crystal, space group, system, method, remark, result
CuAu-I AlGaAs2, -, vacancy on the Ga sublattice, r2SCAN with HSE06 band edges, further charges may be stable, "ZPL energy for hole capture by the -3 charge state 1.16 eV; reorganisation energy λ for hole capture by a centre of charge -3 0.11 eV; ⟨ħω⟩ (h⁺ capture, initial q = -3) 23 meV; Huang–Rhys factor S (lower bound, hole capture, q = -3) 4.9; classical barrier ΔE_b for non-radiative hole capture in the -3 charge state 2.41 eV; PL band maximum ħω_max for radiative capture of a VBM hole in charge state -3 1.05 eV"
hexagonal Ru6CaP4, "P-6m2, no. 187", -, r2SCAN, -, nearest-neighbour Ru–P distance 2.34 Å; nearest-neighbour Ca–P distance 2.91 Å
rock-salt YS, Fm-3m, -, r2SCAN, -, Im ε_inter at ħω = 0.5 eV 4.5; Im ε_inter at ħω = 0.75 eV 2.0; Im ε_inter at ħω = 1 eV 1.3; Im ε_inter at ħω = 1.25 eV 1.2; Im ε_inter at ħω = 1.5 eV 1.1; Im ε_inter at ħω = 2 eV 1.0
rhombohedral ZnMgSeS, "R3m, no. 160", -, r2SCAN, -, wavenumber of the most intense infrared band 346 cm^-1; integrated IR intensity (strongest peak) 488 km/mol; summed IR intensity ΣI_IR 1143 km/mol; largest ω_LO among the polar modes 387 cm^-1